First-principles data

Within r2SCAN+rVV10, Sn2(PO4)Cl in P-1 is found to have a shear modulus of 13 GPa and an E of 32 GPa.

InHf₃N₂ in P6₃/mmc, No. 194 was studied in DFT-r2SCAN, where its shear modulus equals 117 GPa, its E equals 290 GPa, its Poisson's ratio σ equals 0.24, its crystallographic density D_x equals 12.5 g cm⁻³, its inverse volume compressibility equals 183 GPa and its universal anisotropy index A^U equals 0.11.